First-principles data

Th₃SnC (thorium tin carbide) (#63) | r2SCAN | density 10.46 g/cm³ | cohesive energy 6.23 eV/atom | states at Fermi level 0.74 per eV per atom
intermetallic SrIn₂ (#194) | r2SCAN | density 5.90 g/cm³ | energy above competing phases -107 meV/atom | cohesive energy 2.82 eV/atom | states at Fermi level 0.11 per eV per atom
Nb₂GeSiSb₂ (#115) | r2SCAN+rVV10 | density 7.92 g/cm³ | cohesive energy 5.11 eV/atom | states at Fermi level 0.171 per eV per atom
α-cesium fluorosulfinate | r2SCAN | density 3.40 g/cm³ | energy above competing phases 53 meV/atom | cohesive energy 3.96 eV/atom
Ti₈Co₁₆Ga₃Ge₄C₂ (#69) | r2SCAN | density 7.88 g/cm³ | energy above competing phases 93 meV/atom | cohesive energy 5.02 eV/atom | states at Fermi level 0.27 per eV per atom
AlMoO₄ (aluminum molybdenum oxide) (#12) | LDA | density 5.39 g/cm³
PtBeSi (platinum beryllium silicide) (#122) | r2SCAN | density 9.10 g/cm³ | cohesive energy 5.24 eV/atom | states at Fermi level 0.283 per eV per atom
Tc₂MnB₃ (technetium manganese boride) (#62) | r2SCAN | density 8.28 g/cm³ | energy above competing phases 20 meV/atom | cohesive energy 6.13 eV/atom | states at Fermi level 0.54 per eV per atom
CeIn (Pmmm) | r2SCAN | density 7.40 g/cm³ | energy above competing phases -30 meV/atom | cohesive energy 3.73 eV/atom | states at Fermi level 1.45 per eV per atom
BaNdO(BO₃) (#187) | r2SCAN | density 5.53 g/cm³ | energy above competing phases 0 meV/atom
WMoNi2P4 (Pmmn) | r2SCAN | density 8.07 g/cm³ | energy above competing phases -2 meV/atom | cohesive energy 5.12 eV/atom | states at Fermi level 0.25 per eV per atom
YNiSi2 (Cmcm) | r2SCAN | density 5.24 g/cm³ | energy above competing phases -30 meV/atom | cohesive energy 5.40 eV/atom | states at Fermi level 0.34 per eV per atom
HgPt3O6 (Cmmm) | r2SCAN | density 12.27 g/cm³ | energy above competing phases -60 meV/atom | cohesive energy 4.09 eV/atom [measured: HgPt3O6 (phase not stated): density 12.33 g/cm³ (pycnometry)]
Li₃CeSb₂ (lithium cerium antimonide) (#164) | r2SCAN | density 4.90 g/cm³ | energy above competing phases -31 meV/atom | cohesive energy 3.30 eV/atom
In(SH)S (P3m1) | r2SCAN | density 3.70 g/cm³ | cohesive energy 3.15 eV/atom
intermetallic CaMnAl (#74) | r2SCAN | density 3.19 g/cm³ | cohesive energy 3.16 eV/atom | states at Fermi level 0.486 per eV per atom
oP10-chromium tetraboride | PBE | density 4.30 g/cm³ | energy above competing phases -59 meV/atom | cohesive energy 6.14 eV/atom | states at Fermi level 0.08 per eV per atom [measured: density 4.25 g/cm³ (theoretical density)]
LiF3 (I-4m2), no spin | PBE | density 1.73 g/cm³ | cohesive energy 2.69 eV/atom
K2TcBr6 (P4/mnc) | r2SCAN+rVV10 | density 4.02 g/cm³ | energy above competing phases -77 meV/atom | cohesive energy 3.20 eV/atom
ZnPdF₆ (zinc palladium fluoride) (#148) | r2SCAN | density 4.91 g/cm³ | energy above competing phases -79 meV/atom | cohesive energy 3.26 eV/atom [measured: density 4.9 g/cm³ (LiSbF6 type, X-ray)]
Hf₃GeO₈ (#3) | r2SCAN | density 8.97 g/cm³ | energy above competing phases 70 meV/atom | cohesive energy 7.05 eV/atom
CaRu₆P₄ (calcium ruthenium phosphide) (#187) | r2SCAN | density 8.36 g/cm³ | energy above competing phases 22 meV/atom | cohesive energy 5.57 eV/atom | states at Fermi level 0.40 per eV per atom
TlFe(CO3)2 (R-3) | r2SCAN | density 4.89 g/cm³ | energy above competing phases -26 meV/atom | cohesive energy 5.33 eV/atom
lithium cyanate (LiOCN) (#160) | r2SCAN+D4 | density 1.92 g/cm³ | energy above competing phases 101 meV/atom